Task: estimate the r2SCAN+rVV10 result for a bilayer with ZrSSe on top of MoTe2 (remark: unreliable, as it has next to no gap).
Answer: binding energy 15.88 meV/Å², spacing 3.621 Å and interface dipole 0.208 eV

Task: estimate the r2SCAN+rVV10 result for a bilayer with HfSeS on top of MoSe2.
Answer: binding energy 15.41 meV/Å², spacing 3.432 Å and interface dipole 0.032 eV

Q: What does r2SCAN+rVV10 give for a bilayer with CdPSe3 on top of SnSe2?
A: The binding energy is 12.3 meV/Å², the spacing is 3.55 Å and the interface dipole is -0.0411 eV.

Q: What does r2SCAN+rVV10 give for a bilayer with BiOBr on top of SnS2?
A: The binding energy is 11.55 meV/Å², the spacing is 3.408 Å and the interface dipole is -0.054 eV.

Q: What does r2SCAN+rVV10 give for a bilayer with SbI3 on top of In2Se3-tet?
A: The binding energy is 10.47 meV/Å², the spacing is 3.641 Å and the interface dipole is -0.016 eV.

Q: What does r2SCAN+rVV10 give for a bilayer with WSTe on top of MoSeS (remark: unreliable, as it has next to no gap)?
A: The binding energy is 18.63 meV/Å², the spacing is 3.634 Å and the interface dipole is -0.331 eV.

Q: What does r2SCAN+rVV10 give for a bilayer with BiI3 on top of PbI2?
A: The binding energy is 8.25 meV/Å² and the spacing is 3.779 Å.

Task: estimate the r2SCAN+rVV10 result for a bilayer with HfS2 on top of PtS2.
Answer: binding energy 14.4 meV/Å², spacing 3.30 Å and interface dipole 0.0143 eV

Q: What does r2SCAN+rVV10 give for a bilayer with BN on top of SiH?
A: The binding energy is 10.0 meV/Å², the spacing is 2.68 Å and the interface dipole is -0.0979 eV.

Task: estimate the r2SCAN+rVV10 result for a bilayer with Mg(OH)2 on top of In2Se3-tet.
Answer: binding energy 11.9 meV/Å², spacing 2.48 Å and interface dipole -0.116 eV

Q: What does r2SCAN+rVV10 give for a bilayer with PtSSe on top of GaS?
A: The binding energy is 13.2 meV/Å², the spacing is 3.49 Å and the interface dipole is 0.0769 eV.

Task: estimate the r2SCAN+rVV10 result for a bilayer with BiTeI on top of GaSe.
Answer: binding energy 11.0 meV/Å², spacing 3.66 Å and interface dipole 0.00203 eV

Task: estimate the r2SCAN+rVV10 result for a bilayer with GaSe on top of MoSi2N4.
Answer: binding energy 15.9 meV/Å², spacing 3.43 Å and interface dipole 0.106 eV

Task: estimate the r2SCAN+rVV10 result for a bilayer with arsenene on top of InSe.
Answer: binding energy 11.7 meV/Å², spacing 3.59 Å and interface dipole -0.0410 eV